First-principles data

Q: What does r²SCAN give for orthorhombic Pd5Al3 (Pbam)?
A: The average vibrational frequency of the palladium atoms is 135 cm^-1 and the average vibrational frequency of the aluminum atoms is 255 cm^-1.

Task: estimate the r²SCAN result for Mn4Co3Ni (I4/mmm).
Answer: resistivity–mean free path product along the worst axis 11.0 ×10⁻¹⁶ Ω m² and transport spin polarization 81 %

Task: estimate the r2SCAN+rVV10 with HSE06 band edges result for cubic GaP (110) on orthorhombic BaSiO3 (001).
Answer: valence-band edge of GaP above that of BaSiO3 3.33 eV and conduction-band edge of GaP above that of BaSiO3 -0.92 eV

Task: estimate the PBEsol result for a neutral Rb vacancy (V_Rb) in hexagonal RbLuO2 (P6_3/mmc) (32-atom supercell, elemental reference states).
Answer: E_f 2.6 eV

Q: What does r²SCAN give for hexagonal CaNb3Se6 (P6_3/mcm)?
A: The shear modulus is 37.0 GPa, the elastic modulus (E) is 91.5 GPa, the ν is 0.24, the ρ is 5.55 g cm⁻³, the bulk modulus is 55.2 GPa and the elastic anisotropy index Aᵁ is 0.57.

Q: What does r2SCAN+rVV10 give for Sr2OTe (Cmcm)?
A: The E_form is -2.4 eV per atom.

Task: estimate the GW (G₀W₀@HSE06) result for rhombohedral RbBiCl6 (R-3m) (using the CsBiCl6 cell parameters).
Answer: calculated band gap 3.6 eV

Task: estimate the HSE06 result for trigonal SrYIrO6 (P-31c).
Answer: calculated band gap 0.5 eV

Task: estimate the r²SCAN result for monoclinic FeNi4Pd (C2/m).
Answer: site-resolved magnetic moment (Fe) 3.20 μB and site-resolved magnetic moment (Pd) 0.33 μB

Task: estimate the GAM result for rhombohedral CsBiSTe (R3m).
Answer: electron effective mass 0.19 m_e

Task: estimate the r2SCAN+rVV10 result for monoclinic FrBaSbS4 (P2_1/m).
Answer: electron effective mass for density of states calculations 0.79 m_e, conduction band effective density of states Nc at 300 K 1.8e+19 per cm³, energy separation to the next conduction band 0.18 eV, hole effective mass 0.99 m_e, hole density-of-states effective mass 3.5 m_e and NV (300 K) 1.7e+20 per cm³

Q: What does r2SCAN+U give for monoclinic Fr2Ti2O5 (C2/m) (at T = 600 K)?
A: The lattice contribution to the thermal conductivity along a within one grain of size 100 nm is 1.5 W/(m K), the lattice thermal conductivity κL of an individual 100 nm crystallite along the b axis is 1.9 W/(m K) and the lattice thermal conductivity along the c axis within a single 100 nm grain is 0.70 W/(m K).